DFT results

Formula & Space group & Theory & Result \\
\hline
CrPt2Cu & P4/mmm & DFT (PBEsol) & ΔH_f -0.3 eV/atom \\
Sc2Rh5Ir & Pbam & DFT (r2SCAN) & ε_1 at 633 nm -23; ε_2 at 633 nm 24 \\